Computed values

formula	symmetry	functional	unit cell volume [Å³]	number of atoms in the cell
ZnNi3S4	P-43m	r²SCAN	132.8	8